DFT results

r²SCAN gives Cs₂GdMn(CN)₆ [Fm-3m] a cell volume per atom of 20.0 A^3/atom.